Computed values

| Formula | Symmetry | Case | Method | Result |
|---|---|---|---|---|
| monoclinic Cs2Cr(SO4)2·6H2O | P21/c | (1 0 -2) surface plane, terminated by 2 H over O, from the bulk band edges | HSE06 hybrid DFT | surface ionization energy 4.28 eV |
| orthorhombic AuHf2Rh5 | Pbam | - | r2SCAN meta-GGA | unscreened free-carrier plasma energy ħω_p 4.54 eV; lowest principal unscreened plasma frequency 4.14 eV; lowest volume plasmon energy Ep 21.96 eV; solar-weighted absorptance of an optically thick sample 42 %; daylight transmittance of a 10 nm film 23 %; width of the photon-energy range with hyperbolic dispersion 0.00 eV |
| hexagonal AlGd3S7V | P63 | - | r2SCAN meta-GGA | energy separation to the next valence band of the same spin 0.26 eV |
| tetragonal Hf2Rh2Y | I4/mmm | - | r2SCAN meta-GGA | principal component of the electric field gradient at the yttrium site 2.53 ×10²¹ V/m²; (Vxx − Vyy)/Vzz at the Y site 0.00; principal component of the electric field gradient at the hafnium site 18.1 ×10²¹ V/m²; (Vxx − Vyy)/Vzz at the Hf site 0.00; modulus of the hafnium nuclear quadrupole coupling e²Qq/h 1475 MHz; highest NQR transition frequency for Hf 316 MHz |